First-principles data

We ran r2SCAN on Ag₃Au₂Rb [P6/mmm] and found that its atomic volume is 22.4 Å3/atom.
When GaRu₄Zr₅ [P4/mmm] is calculated with r2SCAN, the atomic volume is 17.6 Å3/atom.
We ran LDA on Cu₂FeGa [P4/mmm] and found that its atomic volume is 11.3 Å3/atom.
When Fr2NaGaF6 [R-3m] is calculated with r2SCAN, the atomic volume is 17.6 Å3/atom.